According to r²SCAN, calcium lead gallium oxide (CaPbGa4O8) (Imm2, no. 44) has a principal EFG component Vzz at the Ca site of -3.04 ×10²¹ V/m², an electric field gradient asymmetry η at the calcium nucleus of 0.34, a Ca quadrupolar coupling magnitude of 3.00 MHz, a highest-frequency Ca NQR line of 0.636 MHz, a principal EFG component Vzz at the Pb site of 28.4 ×10²¹ V/m² and an electric field gradient asymmetry η at the lead nucleus of 0.24.